Simulation summary

Mg$_{5}$SSe$_{4}$ in Immm, p-type conduction by r2SCAN+SOC → maximum PF/τ at 300 K 6.6 ×10¹⁰ W/(m K² s), maximum PF/τ at 600 K 21 ×10¹⁰ W/(m K² s), maximum PF/τ at 900 K 42 ×10¹⁰ W/(m K² s)